Computed values

compound	space group	method	result
cubic Ca₆NbO₈	Fm-3m	r2SCAN+DMFT at 600 K	magnetic-ion contribution to the states at the poorer edge of the DMFT gap (0 if there is no gap or a wide band sets it) 76 %
lammerite (Cu₃(AsO₄)₂)	P2₁/c	r2SCAN+DMFT at 600 K	magnetic-ion contribution to the states at the poorer edge of the DMFT gap (0 if there is no gap or a wide band sets it) 56 %
tetragonal CoNb₂O₆	P4₂/mnm	r2SCAN+DMFT at 600 K	magnetic-ion contribution to the states at the poorer edge of the DMFT gap (0 if there is no gap or a wide band sets it) 3 %
orthorhombic LiCo₂Ni₅	Fmm2	r2SCAN+DMFT at 600 K with a fixed double counting	magnetic-ion contribution to the states at the poorer edge of the DMFT gap (0 if there is no gap or a wide band sets it) 0.00 %; average long-lived magnetic moment of the Co atoms from DMFT 0.83 Bohr magnetons